Simulation summary

Compound	Symmetry	Theory	L*	CIELAB a* (+ red, − green)	Yellowness (b*)	Chroma C*
Nb2RhSi2	No. 12	DFT-r2SCAN	78	2	1	2
Rb2Pb2PaS6	C2/m	r²SCAN+rVV10	52	-1	-7	7
Y4PtIn12	No. 229	DFT-r2SCAN	85	-1	2	3
Pd4Pt4Bi	No. 139	DFT-r2SCAN	86	1	3	3
Sc8InS4	No. 87	DFT-r2SCAN	72	-1	3	3
Sr2InAs2	No. 36	r²SCAN+rVV10	63	0.00	-6	6
Ca2Al3Ge	No. 25	DFT-r2SCAN	75	-1	8	8
Sc5Rh4Ir	No. 123	DFT-r2SCAN	75	7	22	23
CaAg6Au6	Immm	DFT-r2SCAN	88	-1	19	19
ZrSnS2	No. 166	DFT-r2SCAN	70	12	0.00	12
Ag2CuGeSe4	No. 82	DFT-r2SCAN	54	2	3	3
CaZnIn5	P4/mmm	DFT-r2SCAN	89	2	3	4
Yb2InGe2	No. 127	DFT-r2SCAN	76	-1	-2	2
ScZr3Rh12	No. 123	DFT-r2SCAN	80	12	3	12
Ag5Al2	No. 12	DFT-r2SCAN	86	0.00	3	3
RhInGa	No. 62	DFT-r2SCAN	75	0.00	1	1